r2SCAN+rVV10 predicts that Cs$_2$RbZrCl$_6$ in R$\bar{3}$m, no. 166 has a calculated least direct gap of 0.63 eV.

HSE06 gives ErW(CN)8·4H2O in P4/nmm (remark: 4f levels left out) a calculated band gap of 2.01 eV.

r2SCAN+rVV10 predicts that KOsCl$_6$ in R$\bar{3}$, no. 148 has a Neel temperature of 107 K, a mean field temperature of 150 K, a Curie Weiss temperature of -164 K, a magnon bandwidth of 26 meV, a fastest magnon speed of 15 km/s and a slowest magnon speed of 10 km/s.

r2SCAN gives Ta$_3$V$_3$Sb$_2$ in R32, no. 155 an electrons per atom (filled shells, Sb 5p) of 3.5 and a band centre from the Fermi level (filled shells, Sb 5p) of -4.60 eV.

r2SCAN predicts that BaSr$_2$Zn in P4/mmm, no. 123 has a field gradient's asymmetry (Ba) of 0.00, a field gradient's asymmetry (Sr) of 0.00, a field gradient Vzz (Zn) of 1.32 ×10²¹ V/m², a field gradient's asymmetry (Zn) of 0.00, a quadrupole coupling size (Zn) of 3.88 MHz and a highest NQR line (Zn) of 1.16 MHz.

r2SCAN with HSE06 band edges gives silicon-site zirconium in zinc-blende Ge$_{0.5}$Si$_{0.5}$ (in the growth that favours it most) a formation energy with Fermi level in mid gap of 3.64 eV.

r2SCAN+rVV10 gives Na(110) on YF$_3$(001) a spacing of 1.74 Å.

r2SCAN+rVV10 predicts that a CuTe(001)/hexagonal BN(0001) junction (remark: this method failed a lab check: work of separation) has a work of separation of 0.315 J/m².

r2SCAN predicts that ordered Ba$_{2.5}$Sr$_{0.5}$Zn$_2$ in P4/mmm, no. 123 has an interband ε2 (0.5 eV) of 67, an interband ε2 (0.75 eV) of 37, an interband ε2 (1 eV) of 27, an interband ε2 (1.25 eV) of 19, an interband ε2 (1.5 eV) of 13 and an interband ε2 (2 eV) of 10.

HSE06 with spin–orbit coupling gives antiperovskite Sr$_3$PbO a undoped Seebeck coefficient (300 K) of 38 μV/K, a undoped Seebeck coefficient (600 K) of 44 μV/K and a undoped Seebeck coefficient (900 K) of 43 μV/K.

r2SCAN gives CaNi$_3$Sn$_2$ in P6$_3$/mmc, no. 194 a nearest neighbours (Ni–Sn) of 2.48 Å, a nearest neighbours (Ni–Ni) of 2.64 Å and a nearest neighbours (Ca–Sn) of 3.20 Å.

r2SCAN gives Ba$_2$Au$_3$Al$_4$Si in P$\bar{4}$m2, no. 115 a reflectance (450 nm) of 51 %, a reflectance (550 nm) of 58 %, a reflectance (633 nm) of 58 % and a reflectance (650 nm) of 58 %.